Simulation summary

When BeTe [No. 216] is calculated with PBEsol, with HSE06's band energies, the relative contribution of acoustic modes to the resistivity of holes, to the nearest 5% is 35 %, the momentum relaxation time τ_m for holes is 160 fs, the hole mobility μ_h along the most favorable axis, calculated with full matrix elements is 780 cm² V⁻¹ s⁻¹, the magnitude of the Seebeck coefficient at a hole concentration of 10¹⁸ cm⁻³ in that model is 370 μV K⁻¹, the valence-band DOS mass m*_DOS based on HSE06 band energies is 0.60 m_0 and the p-type weighted mobility μ_p(m_d*/m_0)^(3/2) is 360 cm² V⁻¹ s⁻¹.